KCd2Br5 in P21/m was studied in r2SCAN+rVV10, where its cell volume V (Z = 2) equals 531.5 Å³.
Within r2SCAN, Li8Pt4GaSb3 in P-43m is found to have a cell volume (Z = 1) of 243.2 Å³.
K2TlCdBr6 in P21/c was studied in r2SCAN+rVV10, where its unit cell volume equals 641.2 Å³ and its number of formula units Z equals 2.
Within MACE-MPA-0 (machine-learned potential), CoNiSi4 in Pmmn is found to have a volume of the conventional unit cell (Z = 2) of 157.8 Å³ and a volume per atom of 13.15 Å³.
Within HSE06, Sc3Ni2Al in P4/mmm is found to have a unit cell volume of 102.0 Å³ and a number of formula units Z of 1.
Al6AuCo in P-6m2, No. 187 was studied in PET-OMat-S (machine-learned potential), where its cell volume (Z = 1) equals 128.3 Å³.
Within r2SCAN+D3(BJ), Sb2SSe2 in Cm, No. 8 is found to have a volume of the unit cell of 261.2 Å³ and a number of formula units Z of 2.
Bi2Si2O7 in C2/m, No. 12 was studied in r2SCAN, where its volume of the conventional unit cell equals 305.4 Å³ and its number of atoms in the cell equals 22.
Rb3Cu2NiCl9 in P-3m1 was studied in r2SCAN+U, where its volume of the unit cell equals 345.6 Å³ and its number of formula units Z equals 1.
Within PBEsol, t-HfO2 is found to have a volume of the unit cell (6 atoms) of 64.74 Å³.
ZnMg3Sr2P4 in P3m1, No. 156 was studied in LAK, where its volume of the unit cell equals 227.7 Å³ and its number of formula units Z equals 1.
AgY5Lu6O18 in P-1, No. 2 was studied in r2SCAN, where its volume of the unit cell equals 431.1 Å³ and its number of atoms in the cell equals 30.
Within r2SCAN, MnBa2H7 in Cm, No. 8 is found to have a conventional cell volume (20 atoms) of 263.9 Å³.
Within PBE, Fe12ScB6 in R-3m, No. 166 is found to have a unit cell volume (hexagonal axes) of 574.6 Å³, a number of formula units Z of 3 and a volume per atom of 10.08 Å³.
PbHfGe2O8 in P2/m, No. 10 was studied in PET-OMat-S (machine-learned potential), where its unit cell volume equals 140.4 Å³ and its number of formula units Z equals 1.
NbTi4ZrN6 in P3m1, No. 156 was studied in optPBE-vdW, where its volume of the unit cell (12 atoms) equals 123.7 Å³.
Within r2SCAN+rVV10, LaAsS in Pnma, No. 62 is found to have a volume of the conventional unit cell (Z = 4) of 284.8 Å³ and a volume per atom of 23.73 Å³.
SrAu2O2 in I41/amd was studied in PBEsol, where its volume of the unit cell (Z = 4) equals 341.8 Å³.
Within LDA, Ge3Sn4 in R3m, No. 160 is found to have a cell volume (hexagonal axes, 42 atoms) of 1181 Å³ and a volume per atom of 28.12 Å³.
Within SG4, Al5PtTi in P4/mmm, No. 123 is found to have a volume of the conventional unit cell (Z = 1) of 113.7 Å³ and a volume per atom of 16.24 Å³.
GdCe4Rb7S12 in P2/m, No. 10 was studied in r2SCAN+rVV10, where its cell volume V equals 704.9 Å³, its number of formula units Z equals 1 and its volume per atom equals 29.37 Å³.
MgCaGe in F-43m, No. 216 was studied in PBEsol, where its unit-cell volume equals 302.2 Å³ and its number of atoms in the cell equals 12.
Sr4AsI5 in C2/m, No. 12 was studied in r2SCAN, where its cell volume (Z = 2) equals 850.3 Å³ and its volume per atom equals 42.52 Å³.
ZrHfO4 in I4_1/a, No. 88 was studied in PET-MAD-S 1.6 (machine-learned potential), where its unit cell volume equals 269.0 Å³ and its number of atoms in the cell equals 24.
CuAsN2 in I-42d, No. 122 was studied in GAM, where its unit cell volume equals 189.1 Å³ and its number of atoms in the cell equals 16.
GaCl3 in C2/m, No. 12 was studied in rev-vdW-DF2, where its unit cell volume (16 atoms) equals 465.1 Å³.
Ti4Cd4InB6 in P3m1 was studied in r2SCAN, where its unit cell volume equals 204.5 Å³ and its number of atoms in the cell equals 15.
ilmenite NbLiO3 was studied in LDA, where its conventional cell volume (hexagonal axes, Z = 6) equals 318.1 Å³.
CaO was studied in PBEsol, where its unit cell volume (Z = 4) equals 108.3 Å³ and its volume per atom equals 13.54 Å³.
hexagonal WSi2 in P6222 was studied in PBE, where its unit cell volume equals 122.6 Å³ and its number of formula units Z equals 3.
BeHg4Se5 in I-4, No. 82 was studied in r2SCAN+rVV10, where its conventional cell volume equals 520.2 Å³ and its number of atoms in the cell equals 20.
TaNbCN in R3m was studied in PBEsol, where its volume of the conventional unit cell (hexagonal axes, Z = 3) equals 130.1 Å³.